DFT results

| Compound | Symmetry | System | Functional | Remark | Result |
|---|---|---|---|---|---|
| NbS4 | C2/c | N on S's site, site 8f at 0.23 0.31 0.76, in the growth that favours it most | r2SCAN+rVV10 with HSE06 band edges | - | defect formation energy ΔHD,q (q = +1, EF = EV) 2.31 eV; defect formation energy ΔHD,q (q = 0, EF = EV) 2.54 eV; defect formation energy ΔHD,q (q = -1, EF = EV) 3.47 eV |
| scheelite-type dysprosium orthoniobate | - | N_{O} center, in the growth that favours it most | r2SCAN with HSE06 band edges | further charges may be stable | defect formation energy ΔHD,q (q = +3, EF = EV) -2.63 eV; defect formation energy ΔHD,q (q = +2, EF = EV) -0.98 eV; defect formation energy ΔHD,q (q = +1, EF = EV) 0.81 eV; defect formation energy ΔHD,q (q = 0, EF = EV) 2.68 eV; defect formation energy ΔHD,q (q = -1, EF = EV) 4.56 eV |
| Ba2TiO4 | P21/c | Cl on O's site, site 4e at 0.14 0.68 0.64, in the growth that favours it most | r2SCAN with HSE06 band edges | further charges may be stable | defect formation energy ΔHD,q (q = 0, EF = EV) 2.42 eV; defect formation energy ΔHD,q (q = -1, EF = EV) 7.37 eV |
| α-Bi2O2(SeO3) | - | O_{i} center, in the growth that favours it most | r2SCAN+rVV10 with HSE06 band edges | further charges may be stable | defect formation energy ΔHD,q (q = -1, EF = EV) 3.75 eV |